Calculated properties

Q: What does PBEsol+DMFT give for the (010) surface of NiAsS (Pca21) (5.6 Å film)?
A: The electronic heat capacity coefficient γ is 8.016 mJ/(mol K²).

Q: What does PBEsol+DMFT give for tetragonal Ti₂ZrAl₅ (I4/mmm, No. 139)?
A: The electronic heat capacity coefficient γ is 13.064 mJ/(mol K²).

Q: What does PBEsol+DMFT give for hexagonal V₄SnN₂Se (P6̄m2, No. 187)?
A: The electronic heat capacity coefficient γ is 40.800 mJ/(mol K²).

Task: estimate the PBEsol+DMFT result for hexagonal Hf₃Ru₃GeSi₂ (P6̄2m, No. 189).
Answer: electronic heat capacity coefficient γ 9.207 mJ/(mol K²)

Task: estimate the PBEsol+DMFT result for VMo3N4 (P-6m2) (+3.6% shear strain between [0001] and [1-100]).
Answer: electronic heat capacity coefficient γ 8.400 mJ/(mol K²)

Task: estimate the PBEsol+DMFT result for rhombohedral Zr₂VAl₃ (R3̄m, No. 166).
Answer: electronic heat capacity coefficient γ 25.236 mJ/(mol K²)

Q: What does PBEsol+DMFT give for Cu3NiSe2S2 (Cmm2)?
A: The electronic heat capacity coefficient γ is 15.384 mJ/(mol K²).

Task: estimate the PBEsol+DMFT result for Zr3TiCo4Si4 (I4mm).
Answer: electronic heat capacity coefficient γ 33.16 mJ/(mol K²)

Task: estimate the PBEsol+DMFT result for orthorhombic Hf₂NbAl (Cmcm, No. 63).
Answer: electronic heat capacity coefficient γ 7.144 mJ/(mol K²)

Q: What does PBEsol+DMFT give for a 2D sheet of hexagonal VSe₂ (P6₃/mmc, No. 194) (1-layer slab)?
A: The electronic heat capacity coefficient γ is 16.194 mJ/(mol K²).

Task: estimate the PBEsol+DMFT result for orthorhombic YCo₂P₂ (Fmmm, No. 69).
Answer: electronic heat capacity coefficient γ 29.345 mJ/(mol K²)

Q: What does PBEsol+DMFT give for cubic LiRhIn₂ (Fm3̄m, No. 225)?
A: The electronic heat capacity coefficient γ is 3.548 mJ/(mol K²).